Simulation summary

When ZrN (space group R-3m) is calculated with r²SCAN+rVV10, for the best-conducting or the mean polarisation (remark: above a zero of ε1 at 2.47 eV that is too damped to count), the energy ħω_pl of the lowest plasma resonance (highest-conductivity or mean polarisation) is 14.54 eV.

We ran r²SCAN+rVV10, for the best-conducting or the mean polarisation on Sr₂LaO₃ (space group C2/m, monoclinic) and found that its energy ħω_pl of the lowest plasma resonance (highest-conductivity or mean polarisation) is 2.15 eV.

When Sb₄AsSe₇ (space group P3̄m1, trigonal) is calculated with r²SCAN, for the best-conducting or the mean polarisation (remark: above a zero of ε1 at 0.41 eV that is too damped to count), the energy ħω_pl of the lowest plasma resonance (highest-conductivity or mean polarisation) is 18.22 eV.

When PrCu₂Si₂ (space group I4/mmm, tetragonal) is calculated with r²SCAN, for the best-conducting or the mean polarisation (remark: above a zero of ε1 at 1.11 eV that is too damped to count), the energy ħω_pl of the lowest plasma resonance (highest-conductivity or mean polarisation) is 15.48 eV.

When MgZrBi (space group P4/nmm, tetragonal) is calculated with r²SCAN, for the best-conducting or the mean polarisation (remark: above a zero of ε1 at 0.90 eV that is too damped to count), the energy ħω_pl of the lowest plasma resonance (highest-conductivity or mean polarisation) is 14.91 eV.

When 2H-NbS₂ is calculated with r²SCAN, for the best-conducting or the mean polarisation, the energy ħω_pl of the lowest plasma resonance (highest-conductivity or mean polarisation) is 0.96 eV.

We ran r²SCAN, for the best-conducting or the mean polarisation on Al₅SiAs₄ (space group I4̄, tetragonal) and found that its energy ħω_pl of the lowest plasma resonance (highest-conductivity or mean polarisation) is 1.24 eV.

When Cr₂Mn₃Ga (space group P3̄m1, trigonal) is calculated with r²SCAN, for the best-conducting or the mean polarisation (remark: above a zero of ε1 at 1.91 eV that is too damped to count), the energy ħω_pl of the lowest plasma resonance (highest-conductivity or mean polarisation) is 14.96 eV.